Calculated properties

When an interstitial Pd atom (Pd_i) in β-Ga2O3 is calculated with HSE06 (remark: further charges may be stable), the (+2/+4) defect level above the top of the valence band is 1.16 eV, the (+2/+4) defect level below the bottom of the conduction band is 3.05 eV, the (+1/+2) defect level above the top of the valence band is 2.08 eV, the (+1/+2) defect level below the bottom of the conduction band is 2.13 eV, the (0/+1) defect level above the top of the valence band is 2.79 eV and the (0/+1) defect level below the bottom of the conduction band is 1.42 eV. We ran r²SCAN+rVV10 with HSE06 band edges on W on the S site (W_S) in rhombohedral WS2 (3a position with (x, y, z) = (0, 0, 0.42)) (remark: further charges may be stable) and found that its (0/+1) defect level above the top of the valence band is 0.58 eV, its (0/+1) defect level below the bottom of the conduction band is 1.03 eV, its (-1/0) defect level above the top of the valence band is 1.45 eV and its (-1/0) defect level below the bottom of the conduction band is 0.16 eV. We ran HSE06 on Se on the As site (Se_As) in As2Se2S (C2/m, #12) (on the 4i (0.11, 0, 0.42) site) and found that its (0/+1) defect level above the top of the valence band is 0.46 eV, its (0/+1) defect level below the bottom of the conduction band is 0.65 eV, its (-1/0) defect level above the top of the valence band is 0.47 eV, its (-1/0) defect level below the bottom of the conduction band is 0.63 eV, its (-3/-1) defect level above the top of the valence band is 0.76 eV and its (-3/-1) defect level below the bottom of the conduction band is 0.35 eV. When a missing O atom (V_O) in MgP2O6 (C2/c, #15) (8f site, fractional coordinates 0.03, 0.38, 0.4) is calculated with DD-RSH-CAM (remark: further charges may be stable), the (+1/+2) defect level above the top of the valence band is 3.20 eV, the (+1/+2) defect level below the bottom of the conduction band is 7.49 eV, the (0/+1) defect level above the top of the valence band is 3.96 eV and the (0/+1) defect level below the bottom of the conduction band is 6.73 eV. When Sn at the In position (Sn_In) in Ag2InAlO4 (P-3m1, #164) is calculated with DD-RSH-CAM, the (0/+1) defect level above the top of the valence band is 2.70 eV and the (0/+1) defect level below the bottom of the conduction band is 0.06 eV. We ran HSE06 on the Y-N pair (Y_Zr–N_O) in baddeleyite (ZrO2) (remark: N_O–Y_Zr(+6) has rearranged away from the named sites; the host may rearrange around N_O–Y_Zr(+6); N_O–Y_Zr(+6) may not be converged) and found that its (+4/+6) defect level above the top of the valence band is 0.37 eV and its (+4/+6) defect level below the bottom of the conduction band is 4.84 eV. When F on O's site in LaV3O9 (P21/m) (site 4f at 0.28 0.11 0.78) is calculated with r²SCAN with HSE06 band edges, the (0/+1) defect level above the top of the valence band is 2.44 eV, the (0/+1) defect level below the bottom of the conduction band is 1.76 eV, the (-1/0) defect level above the top of the valence band is 4.15 eV and the (-1/0) defect level below the bottom of the conduction band is 0.05 eV. We ran DD-RSH-CAM on N at the O position (N_O) in CsNaTiO3 (Cmcm, #63) (site multiplicity 8, Wyckoff letter e, coordinates 0.29 0 0) and found that its (+1/+2) defect level above the top of the valence band is 2.57 eV, its (+1/+2) defect level below the bottom of the conduction band is 4.62 eV, its (0/+1) defect level above the top of the valence band is 3.16 eV, its (0/+1) defect level below the bottom of the conduction band is 4.04 eV, its (-1/0) defect level above the top of the valence band is 3.62 eV and its (-1/0) defect level below the bottom of the conduction band is 3.57 eV. When Mo at the vanadium position (Mo_V) in brannerite-type ZnV2O6 is calculated with DD-RSH-CAM (remark: further charges may be stable), the (0/+1) defect level above the top of the valence band is 2.82 eV. We ran r²SCAN with HSE06 band edges on Li on Cd's site in CdBeS2 (I-42d) and found that its (0/+1) defect level above the top of the valence band is 0.32 eV, its (0/+1) defect level below the bottom of the conduction band is 3.20 eV, its (-1/0) defect level above the top of the valence band is 0.48 eV and its (-1/0) defect level below the bottom of the conduction band is 3.05 eV. When N at the O position (N_O) in zircon (ZrSiO4) is calculated with HSE06 (remark: N_O(+5) can rearrange into a lower defect; N_O(+5) may not be converged; the host may rearrange around N_O(+4); the host may rearrange around N_O(+5)), the (+4/+5) defect level above the top of the valence band is 0.81 eV and the (+4/+5) defect level below the bottom of the conduction band is 5.65 eV. When Sr on Hf's site next to Sr on Hf's site in HfO2 (Pca21) is calculated with PBE0 (remark: the host may rearrange around Sr_Hf–Sr_Hf(+2)), the (0/+2) defect level above the top of the valence band is 1.03 eV. When Te on the Zn site (Te_Zn) in Zn2TeSe (I-42d, #122) is calculated with r²SCAN+rVV10 with HSE06 band edges, the (-2/-1) defect level above the top of the valence band is 1.79 eV and the (-2/-1) defect level below the bottom of the conduction band is 0.49 eV. When Sc at the Be position (Sc_Be) in α-BeCl2 (Ibam, #72) is calculated with HSE06, the (0/+1) defect level above the top of the valence band is 4.23 eV, the (0/+1) defect level below the bottom of the conduction band is 3.62 eV, the (-1/0) defect level above the top of the valence band is 6.73 eV and the (-1/0) defect level below the bottom of the conduction band is 1.12 eV. We ran r²SCAN+rVV10 with HSE06 band edges on an interstitial H atom (H_i) in Al4Sb3As (P-43m, #215) and found that its (-1/+1) defect level above the top of the valence band is 0.56 eV and its (-1/+1) defect level below the bottom of the conduction band is 0.86 eV. When a missing N atom (V_N) in BaSi6ON8 (Imm2, #44) (4c site (0.23, 0, 0.44)) is calculated with HSE06, the (-3/-2) defect level above the top of the valence band is 5.36 eV and the (-3/-2) defect level below the bottom of the conduction band is 0.26 eV. When interstitial Si (Si_i) in TiSiO4 (F-43m, #216) is calculated with r²SCAN with HSE06 band edges (remark: further charges may be stable), the (+1/+2) defect level above the top of the valence band is 2.37 eV, the (+1/+2) defect level below the bottom of the conduction band is 3.49 eV, the (0/+1) defect level above the top of the valence band is 4.40 eV and the (0/+1) defect level below the bottom of the conduction band is 1.45 eV. When Dy on the Na site (Dy_Na) in Na3DyCl6 (P2_1/c, #14) (site multiplicity 4, Wyckoff letter e, coordinates 0.21 0.09 0.74) is calculated with r²SCAN+rVV10 with HSE06 band edges (remark: 4f levels left out), the (+1/+2) defect level above the top of the valence band is 4.91 eV, the (+1/+2) defect level below the bottom of the conduction band is 1.86 eV, the (0/+1) defect level above the top of the valence band is 5.44 eV, the (0/+1) defect level below the bottom of the conduction band is 1.32 eV, the (-1/0) defect level above the top of the valence band is 6.19 eV and the (-1/0) defect level below the bottom of the conduction band is 0.58 eV. When Sn vacancy in Cd2SnSiAs4 (I-4) is calculated with r²SCAN+rVV10 with HSE06 band edges (remark: further charges may be stable), the (0/+2) defect level above the top of the valence band is 0.29 eV and the (0/+2) defect level below the bottom of the conduction band is 0.62 eV. When Ge at the Y position (Ge_Y) in cubic Y2O3 is calculated with r²SCAN (remark: some electrons of Ge_Y(-2) may be the host's own), the (-2/-1) defect level above the top of the valence band is 4.32 eV. We ran r²SCAN with HSE06 band edges on S at the Se position (S_Se) in Ag2PSe3 (P2_12_12_1, #19) (4a position with (x, y, z) = (0.24, 0.2, 0.79)) (remark: further charges may be stable) and found that its (-2/0) defect level above the top of the valence band is 1.75 eV and its (-2/0) defect level below the bottom of the conduction band is 0.12 eV. When As on the Al site (As_Al) in K3Al2As3 (P2_1/m, #11) is calculated with r²SCAN+rVV10 with HSE06 band edges (remark: further charges may be stable), the (0/+1) defect level above the top of the valence band is 0.48 eV, the (0/+1) defect level below the bottom of the conduction band is 1.60 eV, the (-2/0) defect level above the top of the valence band is 1.26 eV and the (-2/0) defect level below the bottom of the conduction band is 0.83 eV. We ran r²SCAN with HSE06 band edges on Si at the N position (Si_N) in Hf2(CN2)N2 (P-3m1, #164) (2c site (0, 0, 0.15)) (remark: further charges may be stable) and found that its (+1/+3) defect level above the top of the valence band is 1.11 eV, its (+1/+3) defect level below the bottom of the conduction band is 2.43 eV, its (0/+1) defect level above the top of the valence band is 2.05 eV, its (0/+1) defect level below the bottom of the conduction band is 1.50 eV, its (-1/0) defect level above the top of the valence band is 2.19 eV and its (-1/0) defect level below the bottom of the conduction band is 1.36 eV. We ran r²SCAN with HSE06 band edges on interstitial Mg (Mg_i) in MgCdO2 (R-3m, #166) (remark: further charges may be stable) and found that its (+1/+2) defect level above the top of the valence band is 2.75 eV and its (+1/+2) defect level below the bottom of the conduction band is 0.18 eV. When the Zr-Ca pair (Zr_Al–Ca_Al) in wurtzite AlN is calculated with PBE0 (remark: at or just beyond a band edge in HSE06), the (-2/-1) defect level above the top of the valence band is 6.00 eV and the (-2/-1) defect level below the bottom of the conduction band is 0.32 eV. We ran r²SCAN+rVV10 with HSE06 band edges on W at the vanadium position (W_V) in AgVO3·H2O (Pnma, #62) (remark: further charges may be stable) and found that its (0/+1) defect level above the top of the valence band is 2.32 eV. When interstitial Mg in MgCd3O4 (Pmmm) is calculated with HSE06 (remark: further charges may be stable), the (+1/+2) defect level above the top of the valence band is 1.27 eV, the (+1/+2) defect level below the bottom of the conduction band is 0.01 eV, the (0/+1) defect level above the top of the valence band is 1.29 eV and the (0/+1) defect level below the bottom of the conduction band is 0.00 eV. When Sn on In's site in CaIn2S4 (Cccm) is calculated with HSE06 (remark: further charges may be stable), the (-1/+1) defect level above the top of the valence band is 2.27 eV and the (-1/+1) defect level below the bottom of the conduction band is 0.84 eV. When a missing O atom (V_O) in TiGe2O6 (C2/c, #15) (8f site, fractional coordinates 0.13, 0.52, 0.44) is calculated with DD-RSH-CAM, the (-2/0) defect level above the top of the valence band is 6.30 eV and the (-2/0) defect level below the bottom of the conduction band is 0.84 eV. We ran HSE06 on a missing O atom (V_O) in Ba2AlNbO6 (Fm-3m, #225) and found that its (+1/+2) defect level above the top of the valence band is 3.23 eV, its (+1/+2) defect level below the bottom of the conduction band is 1.26 eV, its (0/+1) defect level above the top of the valence band is 3.71 eV, its (0/+1) defect level below the bottom of the conduction band is 0.77 eV, its (-1/0) defect level above the top of the valence band is 4.28 eV and its (-1/0) defect level below the bottom of the conduction band is 0.20 eV. When Mg at the La position (Mg_La) in La2Cu2O2TeS (P4mm, #99) (site multiplicity 1, Wyckoff letter b, coordinates 0.5, 0.5, 0.27) is calculated with r²SCAN with HSE06 band edges, the (-1/0) defect level above the top of the valence band is 0.03 eV and the (-1/0) defect level below the bottom of the conduction band is 2.27 eV. We ran HSE06 on B on Si's site next to Zn on Si's site in diamond cubic Si (Fd-3m) (remark: at or just beyond a band edge in HSE06) and found that its (0/+1) defect level above the top of the valence band is -0.07 eV, its (0/+1) defect level below the bottom of the conduction band is 1.21 eV, its (-3/-2) defect level above the top of the valence band is 1.22 eV and its (-3/-2) defect level below the bottom of the conduction band is -0.08 eV.